Calculated properties

CaFeLaMoO<sub>6</sub> [Pc] | r2SCAN+U and HSE06 (remark: signs depend on the cell's orientation) | piezoelectric strain coefficient (d31) -0.3 pC/N | piezoelectric strain coefficient (d32) 0.9 pC/N | piezoelectric strain coefficient (d33) -0.7 pC/N | piezoelectric strain coefficient (d35) 0.7 pC/N
Cu2MgIn2S5 [Cm] | r2SCAN (remark: signs depend on the cell's orientation) | piezoelectric strain coefficient (d31) 2.5 pC/N | piezoelectric strain coefficient (d32) -2.5 pC/N | piezoelectric strain coefficient (d33) 0.0 pC/N | piezoelectric strain coefficient (d35) 1.6 pC/N